Computed values

LaOsSbO6 (space group P312, No. 149) / vdW-DF-cx / unit cell volume: 129.3 Å³ / number of atoms in the cell: 9 / volume per atom: 14.36 Å³
copper / revPBE / unit cell volume: 48.96 Å³ / number of atoms in the cell: 4 / volume per atom: 12.24 Å³
NaSc2ZrO2N2 (space group R-3m, No. 166) / GGA-PBEsol / unit cell volume (hexagonal axes): 277.0 Å³ / number of atoms in the cell: 24
Ag5SbS4 (space group Cmc21, No. 36) / r2SCANh / unit cell volume: 852.8 Å³ / number of formula units Z: 4 / volume per atom: 21.32 Å³
Hf2Au3 (space group I4/mmm, No. 139) / r²SCAN / unit cell volume: 188.2 Å³ / number of formula units Z: 2
CdTiAl2 (space group P4/mmm, No. 123) / r²SCAN / unit cell volume: 67.10 Å³ / number of formula units Z: 1
PbTa2O6 (space group P63/mcm) / r²SCAN / unit cell volume (18 atoms): 263.0 Å³
ScNbGa2Sb2 (space group Amm2) / PET-MAD-S 1.6 (machine-learned potential) / unit cell volume (12 atoms): 238.7 Å³
Li2PdSb (space group F-43m, No. 216) / PET-MAD-S 1.6 (machine-learned potential) / unit cell volume (Z = 4): 254.8 Å³
Li7O2Cl3 (space group I4/mmm, No. 139) / GGA-PBEsol / unit cell volume: 295.9 Å³ / number of formula units Z: 2
Si2GeSn (space group P-4m2) / GGA-PBE / unit cell volume: 99.67 Å³ / number of formula units Z: 1
RbLaS2 (space group R-3m, No. 166) / PET-MAD-S 1.6 (machine-learned potential) / unit cell volume (hexagonal axes, Z = 3): 367.8 Å³